First-principles data

compound, symmetry, functional, result
BeZnCd2SeTe3, Amm2, r2SCAN+SOC, unit cell volume (Z = 2) 456.9 Å³
BaCa3H4N4, I4mm, r2SCAN, unit cell volume (24 atoms) 317.3 Å³
intermetallic SrTiIr, P4/nmm, PBEsol, conventional cell volume (6 atoms) 145.7 Å³; volume per atom 24.29 Å³
indium gallium aluminum nitride (In4GaAlN6), Cm, GFN1-xTB (tight binding), volume of the conventional unit cell 373.2 Å³; number of atoms in the cell 24
intermetallic MoOs3, Pmmn, PET-OMAD-S (machine-learned potential), unit cell volume 113.5 Å³; number of formula units Z 2
terbium palladium germanide (TbPd3Ge4), C2/m, r2SCAN, cell volume V 574.4 Å³; number of formula units Z 4; volume per atom 17.95 Å³
In4Al2PSb5, P3m1, SevenNet-0 (machine-learned potential), cell volume 389.3 Å³; number of formula units Z 1
intermetallic VIr3, P6_3/mmc, r2SCAN+SOC, unit cell volume 110.2 Å³; number of formula units Z 2
cesium lithium bismuth chloride (Cs2LiBiCl6), Fm-3m, r2SCAN+rVV10, cell volume 1158 Å³; number of formula units Z 4
intermetallic SrZrPt2Zn2, P-3m1, PBEsol, unit-cell volume 121.2 Å³; number of atoms in the cell 6; volume per atom 20.20 Å³
Rb2InAsBr6, R-3, PBEsol, unit cell volume (hexagonal axes) 1026 Å³; number of formula units Z 3; volume per atom 34.19 Å³
yttrium silver vanadium oxide (Y2Ag2V3O10), I4/mmm, PBE+U, unit-cell volume (34 atoms) 433.2 Å³; volume per atom 12.74 Å³
sodium cerium titanium sulfide (Na3Ce2TiS6), C2/m, r2SCAN, unit cell volume (Z = 2) 549.6 Å³
indium molybdenum nitride (InMoN2), R-3m, r2SCAN, "volume of the unit cell (hexagonal axes, 12 atoms) 158.3 Å³"
Hf6ZnBi2, P-62m, r2SCAN, volume of the conventional unit cell 196.6 Å³; number of atoms in the cell 9
InGaAsSb, Pmm2, MACE-MPA-0 (machine-learned potential), unit cell volume (4 atoms) 119.2 Å³; volume per atom 29.80 Å³